DFT results

Calculations on KMo3Se3 in P63/m with r2SCAN+rVV10 yield a net spin moment of 0.0 μ_B/atom.

With r²SCAN, we obtain for Cu5 Ga1 Zn4 in C2/m, #12 a net spin moment of 0.0 μ_B/atom.